{"compound": "Sn₂ZnS₂Se", "space_group": "P3m1", "method": "PET-OMAD-S (machine-learned potential)", "unit-cell volume (6 atoms) [Å³]": 170.6, "volume per atom [Å³]": 28.44}
{"compound": "ZrGe₂", "space_group": "Cmcm", "method": "DFT (r2SCAN)", "unit-cell volume (12 atoms) [Å³]": 219.5, "volume per atom [Å³]": 18.29}
{"compound": "Bi₂Sb₂STe₅", "space_group": "Cm", "method": "r2SCAN+D3(BJ)", "unit-cell volume [Å³]": 651.3, "number of atoms in the cell": 20}
{"compound": "Ca₂LaSc", "space_group": "P4mm", "method": "DFT (r2SCAN)", "unit-cell volume [Å³]": 146.9, "number of formula units Z": 1, "volume per atom [Å³]": 36.72}